Simulation summary

formula  space group  method  undoped Seebeck coefficient at 900 K [μV/K]
Sr2SnSe3  #71  HSE06 + spin-orbit coupling  -339